| Compound | Space group | Case | Method | Electron band mass [m_0] |
|---|---|---|---|---|
| ordered Cs0.5Na0.5Br | P4/nmm, No. 129 | +0.75% (001) biaxial strain | hybrid DFT (HSE06) | 0.37 |